DFT results

| Formula | Symmetry | System | Method | Remark | Result |
|---|---|---|---|---|---|
| intermetallic Fe7Ni5 | P4/mmm, tetragonal | - | r2SCAN | - | volume per atom 11 Å3/atom |
| barium strontium fluoride Ba2SrF6 | Immm, orthorhombic | p-type transport | HSE06 + spin-orbit coupling | The holes are so heavy that they may hop rather than move in bands, which the calculation assumes | Seebeck coefficient at 600 K and a carrier concentration of 1e+18 cm⁻³ 873 μV/K; Seebeck coefficient at 600 K and a carrier concentration of 1e+19 cm⁻³ 675 μV/K; Seebeck coefficient at 600 K and a carrier concentration of 1e+20 cm⁻³ 477 μV/K; Seebeck coefficient at 600 K and a carrier concentration of 1e+21 cm⁻³ 278 μV/K |